Computed values

Calculations on monoclinic cobalt pyrovanadate in P2_1/c with r2SCAN+U yield a nearest-neighbour bond length d(V–O) of 1.64 Å and a nearest-neighbour bond length d(Co–O) of 2.01 Å.
Calculations on cubic TiCo4In in F-43m with r2SCAN yield a Ti 3d projected DOS at the Fermi level (states/eV per Ti atom) of 1.19, a Co 3d projected DOS at the Fermi level (states/eV per Co atom) of 1.38, an In 5s projected DOS at the Fermi level (states/eV per In atom) of 0.029 and an In 5p projected DOS at the Fermi level (states/eV per In atom) of 0.70.